With r²SCAN, we obtain for Tl6PoO6 (R-3, rhombohedral) an absolute value of the nuclear quadrupole coupling constant of oxygen of 6.40 MHz and a highest zero-field quadrupole resonance frequency of the O nuclei of 1.91 MHz.

With r2SCAN+U, we obtain for KMgNpCl6 (P-31c, trigonal) an absolute value of the nuclear quadrupole coupling constant of magnesium of 0.138 MHz, a highest zero-field quadrupole resonance frequency of the Mg nuclei of 0.041 MHz, an electric field gradient V_zz at Cl of -4.18 ×10²¹ V/m², a chlorine electric field gradient (EFG) asymmetry parameter of 0.46, an absolute value of the nuclear quadrupole coupling constant of chlorine of 8.26 MHz and a highest zero-field quadrupole resonance frequency of the Cl nuclei of 4.27 MHz.

Calculations on LaMgRu (Cmce, orthorhombic) with r²SCAN yield an absolute value of the nuclear quadrupole coupling constant of magnesium of 14.2 MHz, a highest zero-field quadrupole resonance frequency of the Mg nuclei of 4.09 MHz, an electric field gradient V_zz at Ru of 15.2 ×10²¹ V/m², a ruthenium electric field gradient (EFG) asymmetry parameter of 0.34, an absolute value of the nuclear quadrupole coupling constant of ruthenium of 169 MHz and a highest zero-field quadrupole resonance frequency of the Ru nuclei of 49.6 MHz.

With r2SCAN+U, we obtain for TiSnNbO6 (P-31c) an absolute value of the nuclear quadrupole coupling constant of oxygen of 4.26 MHz and a highest zero-field quadrupole resonance frequency of the O nuclei of 1.24 MHz.

With r²SCAN, we obtain for LaYGaGe (Amm2, orthorhombic) an absolute value of the nuclear quadrupole coupling constant of germanium of 23.6 MHz and a highest zero-field quadrupole resonance frequency of the Ge nuclei of 3.62 MHz.

With r2SCAN+rVV10, we obtain for ordered Sr0.5Ca0.5Cu (R3m, rhombohedral) an absolute value of the nuclear quadrupole coupling constant of calcium of 0.054 MHz and a highest zero-field quadrupole resonance frequency of the Ca nuclei of 0.012 MHz.

Calculations on Hf2Pt2CuZn (Ibam, orthorhombic) with r²SCAN yield an absolute value of the nuclear quadrupole coupling constant of copper of 11.0 MHz, a highest zero-field quadrupole resonance frequency of the Cu nuclei of 5.77 MHz, an electric field gradient V_zz at Zn of -6.13 ×10²¹ V/m², a zinc electric field gradient (EFG) asymmetry parameter of 0.15, an absolute value of the nuclear quadrupole coupling constant of zinc of 18.1 MHz and a highest zero-field quadrupole resonance frequency of the Zn nuclei of 5.40 MHz.

Calculations on MgIn14Bi (Amm2, orthorhombic) with r²SCAN yield an absolute value of the nuclear quadrupole coupling constant of bismuth of 283 MHz and a highest zero-field quadrupole resonance frequency of the Bi nuclei of 47.2 MHz.